Calculated properties

r2SCAN+rVV10 gives Rb2S6U3 (space group C2/m, monoclinic) a distance to the convex hull of 9 meV per atom, a cohesive energy of the solid of 5.26 eV per atom, a density ρ of 5.31 g/cm3 and a ΔE_f with SOC of -1.777 eV per atom. DFT (PBEsol) predicts that the (11-20) surface of BaPd2Ge (space group R-3m) (4.4 Å film) has a γ_surf of 0.9 J m⁻². r2SCAN+rVV10 gives CrCs2S3 (space group Cmce, orthorhombic) a mean Cr spin magnetic moment including the spin polarization it induces of 2 μ_B. r2SCAN+rVV10 predicts that BaHgSb2Sr (space group Cmc2_1, orthorhombic) has an effective mass of electrons of 0.17 m_0.